Within r²SCAN, a neutral Pt vacancy in L12 TiPt3 (Pm-3m) (Pt-rich) is found to have a unrelaxed formation energy of 2.15 eV and a change of net moment of 0.0 μB.
Within r²SCAN+rVV10, a neutral boron vacancy defect (Vac_{B}) in hexagonal BN (B-rich) is found to have a unrelaxed formation energy of 10.77 eV and a change of net moment of 1 μB.
A neutral Mn vacancy in MnGaGe (P4/nmm) (Mn-rich) was studied in r²SCAN, where its unrelaxed formation energy equals 1.00 eV and its change of net moment equals 2.6 μB.
A neutral strontium vacancy defect (Vac_{Sr}) in orthorhombic Sr2Ge (site 4c at 0.02 0.25 0.17, Sr-rich) was studied in r²SCAN, where its unrelaxed formation energy equals 3.17 eV and its change of net moment equals 0.0 μB.
Within r²SCAN, a neutral C vacancy in V2C (P-3m1) (C-rich) is found to have a unrelaxed formation energy of 3.09 eV and a change of net moment of 0.0 μB.
Within r²SCAN, a neutral aluminum vacancy defect (Vac_{Al}) in YAP (YAlO3) (Al-rich) is found to have a unrelaxed formation energy of 14.35 eV and a change of net moment of 1 μB.